NbTaO5 (Pmc21) was studied in BLYP, where its volume of the unit cell (14 atoms) equals 252.5 Å³ and its volume per atom equals 18.03 Å³. NiEuH3 (Pm-3m) was studied in r²SCAN, where its cell volume V (5 atoms) equals 46.90 Å³ and its volume per atom equals 9.380 Å³. Within GGA-PBE, NiSc5Sb3 (P63/mcm) is found to have a conventional cell volume of 381.7 Å³ and a number of formula units Z of 2. Within r²SCAN, In5Ti2Hf5 (C2/m) is found to have a volume of the conventional unit cell (24 atoms) of 505.0 Å³. Within PET-OMat-S (machine-learned potential), α-PbO2-type germanium dioxide is found to have a unit cell volume of 114.6 Å³, a number of formula units Z of 4 and a volume per atom of 9.546 Å³. Ga3PAs2 (P3m1) was studied in DFT-LDA, where its unit cell volume (6 atoms) equals 129.3 Å³. Within PET-OMat-S (machine-learned potential), Al2Ru4NbTi (R-3m) is found to have a volume of the conventional unit cell (hexagonal axes, 24 atoms) of 348.0 Å³. Hg3Tl2S4 (C2/c) was studied in r2SCAN+rVV10, where its cell volume V (Z = 4) equals 916.2 Å³ and its volume per atom equals 25.45 Å³. Mn5Ge3 (I4/mcm) was studied in GGA-PBEsol, where its unit-cell volume (Z = 4) equals 396.0 Å³. In4P3As (Amm2) was studied in GGA-PBE, where its unit cell volume equals 435.2 Å³ and its number of formula units Z equals 2. Ni4Mo (R-3m) was studied in GGA-PBEsol, where its cell volume (hexagonal axes, Z = 3) equals 173.3 Å³ and its volume per atom equals 11.56 Å³. Within r2SCAN+rVV10, ScC3Bi4 (P3) is found to have a volume of the unit cell of 1866 Å³ and a number of formula units Z of 10. scheelite-type ZnCaF4 was studied in GGA-PBEsol, where its conventional cell volume (24 atoms) equals 303.0 Å³. Within GGA-PBEsol, Au2RuFeO8 (I-4) is found to have a volume of the unit cell of 289.0 Å³ and a number of atoms in the cell of 24. Within r²SCAN, D019 SnV3 is found to have a volume of the conventional unit cell (8 atoms) of 123.2 Å³. Within r2SCAN+rVV10+SOC, AgPdCa (Imma) is found to have a unit cell volume of 237.7 Å³ and a number of atoms in the cell of 12. wurtzite CdTe (P63mc) was studied in Stillinger-Weber (force field), where its conventional cell volume (4 atoms) equals 135.9 Å³. Within optB86b-vdW, HfPtAg2 (I4/mmm) is found to have a unit cell volume (Z = 2) of 137.5 Å³. ZnNb2C (P63/mmc) was studied in WC, where its unit cell volume (8 atoms) equals 114.0 Å³. Within r²SCAN, brannerite cadmium metavanadate is found to have a cell volume (Z = 2) of 214.6 Å³. Within GGA-PBE, NbTaSc2O8 (P2) is found to have a volume of the unit cell of 142.8 Å³, a number of formula units Z of 1 and a volume per atom of 11.90 Å³. La4SbO4I (Cmmm) was studied in GGA-PBE, where its cell volume equals 460.0 Å³, its number of formula units Z equals 2 and its volume per atom equals 23.00 Å³. Within PET-MAD-S 1.6 (machine-learned potential), AgRhRu4 (P-6m2) is found to have a unit-cell volume of 84.78 Å³ and a number of formula units Z of 1. double perovskite FeSr2SbO6 (P21/c) was studied in r2SCAN+U, where its unit cell volume (Z = 2) equals 249.6 Å³. Cu2GaAlO4 (P-3m1) was studied in LDA+U, where its cell volume V (8 atoms) equals 82.12 Å³. Within r²SCAN, Ta (Im-3m) is found to have a unit cell volume (2 atoms) of 36.20 Å³. Within GGA-PBEsol, VNb2CN2 (I4mm) is found to have a volume of the conventional unit cell of 121.1 Å³ and a number of formula units Z of 2. Within MACE-MPA-0 (machine-learned potential), thallium(I) phosphate (P63) is found to have a cell volume of 359.1 Å³ and a number of formula units Z of 2. AuBa2O3 (Immm) was studied in MACE-MPA-0 (machine-learned potential), where its conventional cell volume (12 atoms) equals 228.2 Å³ and its volume per atom equals 19.01 Å³. Within GGA-PBEsol, NiPt2TiSi4 (Pm) is found to have a cell volume (Z = 1) of 114.8 Å³. Within GGA-PBEsol, Al4InAs4Sb (Imm2) is found to have a volume of the unit cell of 501.0 Å³ and a number of atoms in the cell of 20. Within MACE-MPA-0 (machine-learned potential), Cd2SeTe (P3m1) is found to have a volume of the conventional unit cell of 134.0 Å³, a number of formula units Z of 1 and a volume per atom of 33.50 Å³.